First-principles data

formula, symmetry, method, result
MgTiNi2, P4/mmm, r2SCAN meta-GGA, Im ε_inter at ħω = 0.5 eV 36; Im ε_inter at ħω = 0.75 eV 27; Im ε_inter at ħω = 1 eV 21; Im ε_inter at ħω = 1.25 eV 17; Im ε_inter at ħω = 1.5 eV 13; Im ε_inter at ħω = 2 eV 13
SrPd2Bi3, C2/m, r2SCAN+rVV10, Im ε_inter at ħω = 0.5 eV 91; Im ε_inter at ħω = 0.75 eV 62; Im ε_inter at ħω = 1 eV 43; Im ε_inter at ħω = 1.25 eV 33; Im ε_inter at ħω = 1.5 eV 27; Im ε_inter at ħω = 2 eV 19
MgPd12Ag3, P4/mmm, r2SCAN meta-GGA, Im ε_inter at ħω = 0.5 eV 69; Im ε_inter at ħω = 0.75 eV 33; Im ε_inter at ħω = 1 eV 33; Im ε_inter at ħω = 1.25 eV 25; Im ε_inter at ħω = 1.5 eV 20; Im ε_inter at ħω = 2 eV 16
HfZr3Al8, P3m1, r2SCAN meta-GGA, Im ε_inter at ħω = 3 eV 20; Im ε_inter at ħω = 5 eV 11
CaMgInGa, F-43m, r2SCAN meta-GGA, Im ε_inter at ħω = 0.5 eV 227; Im ε_inter at ħω = 0.75 eV 54; Im ε_inter at ħω = 1 eV 33; Im ε_inter at ħω = 1.25 eV 28; Im ε_inter at ħω = 1.5 eV 18; Im ε_inter at ħω = 2 eV 7.5
Ca2Ni2Ga, Immm, r2SCAN meta-GGA, Im ε_inter at ħω = 3 eV 11; Im ε_inter at ħω = 5 eV 3.5
SrIr2Zn3, P6/mmm, r2SCAN meta-GGA, Im ε_inter at ħω = 3 eV 9.5; Im ε_inter at ħω = 5 eV 7.2
YRuPd2Ga4, R-3m, r2SCAN meta-GGA, Im ε_inter at ħω = 0.5 eV 25; Im ε_inter at ħω = 0.75 eV 28; Im ε_inter at ħω = 1 eV 30; Im ε_inter at ħω = 1.25 eV 20; Im ε_inter at ħω = 1.5 eV 21; Im ε_inter at ħω = 2 eV 18
Ni2Pt2GeSi, P4mm, r2SCAN meta-GGA, Im ε_inter at ħω = 0.5 eV 32; Im ε_inter at ħω = 0.75 eV 26; Im ε_inter at ħω = 1 eV 30; Im ε_inter at ħω = 1.25 eV 33; Im ε_inter at ħω = 1.5 eV 32; Im ε_inter at ħω = 2 eV 20
Y2Rh3PdIn2, P3m1, r2SCAN meta-GGA, Im ε_inter at ħω = 0.5 eV 89; Im ε_inter at ħω = 0.75 eV 47; Im ε_inter at ħω = 1 eV 35; Im ε_inter at ħω = 1.25 eV 30; Im ε_inter at ħω = 1.5 eV 24; Im ε_inter at ħω = 2 eV 18
Sr6RhPt, Amm2, r2SCAN+rVV10, Im ε_inter at ħω = 3 eV 5.5; Im ε_inter at ħω = 5 eV 2.6
HfTa5C5, C2/m, r2SCAN meta-GGA, Im ε_inter at ħω = 3 eV 13; Im ε_inter at ħω = 5 eV 11